DFT results

Compound  Space group  Theory  Remark  Result
tetragonal Sc2AlN3  I4/mmm  r2SCAN  -  unit cell volume (Z = 2) 125.9 Å³; volume per atom 10.49 Å³
Ga2TeSe  P3m1  MACE-MPA-0+D3(BJ) (machine-learned potential)  -  unit cell volume (8 atoms) 214.8 Å³; volume per atom 26.85 Å³
CaIrGaZn  R3m  PBEsol  -  unit cell volume (hexagonal axes, Z = 3) 243.8 Å³
monoclinic SnSi6  C2/m  r2SCAN  -  unit cell volume 3049 Å³; number of formula units Z 20; volume per atom 21.78 Å³
Y2Pt3PdSn2  P3m1  HSE06  -  unit cell volume 160.8 Å³; number of formula units Z 1
Mg13Mn  C2/m  r2SCAN  not the ground state  unit cell volume (28 atoms) 617.8 Å³; volume per atom 22.07 Å³
orthorhombic MgSiSb2  Pna21  PET-OMAD-S (machine-learned potential)  -  unit cell volume (16 atoms) 477.9 Å³; volume per atom 29.87 Å³
tetragonal Rb2TeO2F4  I4/m  HSE06  -  unit cell volume (18 atoms) 360.6 Å³; volume per atom 20.03 Å³
orthorhombic Ag2GeSiS4  Pmn21  r2SCAN  -  unit cell volume (16 atoms) 347.4 Å³
rhombohedral BaCaPBr  R3m  AM05  -  unit cell volume (hexagonal axes) 375.1 Å³; number of atoms in the cell 12
tetragonal Cs3LiGe9  P4  r2SCAN  -  unit cell volume (13 atoms) 496.7 Å³; volume per atom 38.21 Å³
orthorhombic BaCa2Lu2O6  Cmcm  r2SCAN  -  unit cell volume 643.7 Å³; number of atoms in the cell 44